Simulation summary

Calculations on rhombohedral AlGaP2 [R3m] with DFT (LDA) yield a unit cell volume (hexagonal axes) of 238.4 Å³ and a number of formula units Z of 3.

With DFT-r2SCAN, we obtain for Ba2YNbO6 [Fm-3m] a unit cell volume of 605.6 Å³ and a number of atoms in the cell of 40.